- Ba2HgCrO6 (P-1): r2SCAN energy above the ground-state hull 17 meV per atom, atomization energy per atom 4.75 eV per atom, mass per unit volume 5.64 g/cm^3, heat of formation with spin-orbit effects included -2.249 eV per atom
- KH4C2PO6 (P21): r2SCAN energy above the ground-state hull 101 meV per atom, atomization energy per atom 4.67 eV per atom, mass per unit volume 2.11 g/cm^3
- Cs3KHg2F8 (P-3m1): r2SCAN energy above the ground-state hull 88 meV per atom, atomization energy per atom 3.10 eV per atom, mass per unit volume 5.19 g/cm^3, heat of formation with spin-orbit effects included -2.320 eV per atom
- Ru-1212 (Sr2EuCu2RuO8) (P4/mmm): r2SCAN+U energy above the ground-state hull 12 meV per atom, mass per unit volume 6.61 g/cm^3
- AgHfCl6 (C2/m): r2SCAN+rVV10 energy above the ground-state hull 59 meV per atom, atomization energy per atom 3.73 eV per atom, mass per unit volume 3.79 g/cm^3, heat of formation with spin-orbit effects included -1.511 eV per atom
- Sb3AsS6 (Pmc21): r2SCAN+rVV10 energy above the ground-state hull 20 meV per atom, atomization energy per atom 3.25 eV per atom, mass per unit volume 4.38 g/cm^3, heat of formation with spin-orbit effects included -0.254 eV per atom
- Ba3Sr2Cl10 (R-3m): r2SCAN+rVV10 energy above the ground-state hull 22 meV per atom, atomization energy per atom 4.55 eV per atom, mass per unit volume 3.41 g/cm^3
- CaAl2O4-II: r2SCAN energy above the ground-state hull 10 meV per atom, atomization energy per atom 6.26 eV per atom, mass per unit volume 3.00 g/cm^3 [experiment: density = 2.981 g/cm³ (298 K)]